formula & space group & theory & remark & result \\
\hline
Ga2Si2O7 & C2/m & r²SCAN & - & unit cell volume 228.6 Å³; number of atoms in the cell 22 \\
Sc₄IrCu₃ intermetallic & R3̄m & r²SCAN & - & cell volume (hexagonal axes, Z = 3) 404.4 Å³ \\
CuSnO3 & Ibca & r2SCAN+U & - & cell volume (Z = 16) 927.2 Å³ \\
MnFePd₃Ni₃ intermetallic & Pmm2 & PET-OMat-S (machine-learned potential) & - & unit-cell volume (8 atoms) 104.7 Å³ \\
AlBN₂ & R3m & SevenNet-0 (machine-learned potential) & - & conventional cell volume (hexagonal axes, 24 atoms) 199.1 Å³ \\
ordered Cd₀.₇₅Hg₀.₂₅F₂ & Pm & TM & - & unit-cell volume (12 atoms) 146.3 Å³; volume per atom 12.20 Å³ \\
Sr₃Cu₈Zn₃ intermetallic & Immm & r²SCAN & - & volume of the conventional unit cell 523.9 Å³; number of atoms in the cell 28 \\
Cs₂ScInI₆ (cesium scandium indium iodide) & P3̄m1 & r2SCAN+rVV10 & - & volume of the conventional unit cell 478.3 Å³; number of formula units Z 1 \\
SnGe₆C & R3m & GGA-PBEsol & - & conventional cell volume (hexagonal axes) 505.3 Å³; number of atoms in the cell 24 \\
HfPdIn₅ intermetallic & P4/mmm & r²SCAN & - & unit cell volume (Z = 1) 154.6 Å³ \\
YZr₂Rh₂Pt intermetallic & I4/mmm & GGA-PBEsol & - & volume of the conventional unit cell (24 atoms) 443.8 Å³ \\
Kr & Im3̄m & SevenNet-0+D3(BJ) (machine-learned potential) & - & cell volume V 101.1 Å³; number of atoms in the cell 2 \\
Heusler MnFe₂Ge & - & SevenNet-0 (machine-learned potential) & not the ground state & unit cell volume (16 atoms) 185.5 Å³; volume per atom 11.59 Å³ \\
Ti₃W₅ intermetallic & Cmmm & AM05 & - & cell volume 245.5 Å³; number of atoms in the cell 16 \\
ReO₃ (rhenium oxide) & R3̄m & DFT-LDA & doubtful & cell volume V (hexagonal axes) 158.2 Å³; number of atoms in the cell 12 \\
ordered Sn₀.₅Ge₀.₅O₂ & Cmmm & PET-OMat-S+D3(BJ) (machine-learned potential) & - & cell volume (12 atoms) 131.8 Å³ \\
Zn4SSe2Te & P3m1 & GGA-PBE & - & cell volume V (8 atoms) 192.8 Å³ \\
C₁₅H₁₁ClLiN₃O₄ & P1̄ & r2SCAN+rVV10 & - & cell volume (70 atoms) 693.0 Å³; volume per atom 9.900 Å³ \\
BaRhIrGa₂ intermetallic & I4̄m2 & r2SCAN+rVV10+SOC & - & unit-cell volume (Z = 2) 201.9 Å³; volume per atom 20.19 Å³ \\
In₂CTe & R3m & PET-MAD-S 1.6 (machine-learned potential) & - & volume of the conventional unit cell (hexagonal axes) 297.9 Å³; number of formula units Z 3 \\
Na₆Ta₄O₁₃ (sodium tantalum oxide) & P2₁ & HSE & - & volume of the conventional unit cell (Z = 2) 553.8 Å³ \\
WTe₇O₂₄ & P1̄ & r²SCAN & - & conventional cell volume 380.5 Å³; number of formula units Z 1; volume per atom 11.89 Å³ \\
Eu₃Ir₄Ge₄ (europium iridium germanide) & I4̄3m & r²SCAN & - & volume of the conventional unit cell 447.3 Å³; number of atoms in the cell 22 \\
VPdGe (vanadium palladium germanide) & P6̄2m & r²SCAN & not the ground state & unit-cell volume 136.8 Å³; number of formula units Z 3 \\
Mo₅N₆ (molybdenum nitride) & P6₃22 & r²SCAN & - & unit-cell volume 228.8 Å³; number of atoms in the cell 22; volume per atom 10.40 Å³ \\
NaLuSeS & P2/m & GGA-PBEsol & - & volume of the conventional unit cell (8 atoms) 181.0 Å³ \\
SiGe & Pnma & GGA-PBE & - & unit-cell volume 176.3 Å³; number of formula units Z 4 \\
HfTiAs (hafnium titanium arsenide) & I4/mmm & GGA-PBEsol & - & volume of the conventional unit cell 201.9 Å³; number of atoms in the cell 12 \\
Np₂Te₃ (neptunium telluride) & Pnma & r2SCAN+rVV10 & - & unit-cell volume (Z = 4) 636.0 Å³ \\
Ca₂PtP (calcium platinum phosphide) & Amm2 & r²SCAN & - & unit cell volume (8 atoms) 183.5 Å³ \\
MgCdZn₅S₇ (magnesium cadmium zinc sulfide) & R3m & GGA-PBEsol & - & cell volume V (hexagonal axes, Z = 3) 856.5 Å³ \\
ZrTi₂TaVN₅ & Imm2 & AM05 & doubtful & unit cell volume 199.5 Å³; number of atoms in the cell 20 \\